Computed values

Within HSE06, Ba3ZrPb2O9 [No. 164] is found to have a computed E_gap of 2.29 eV.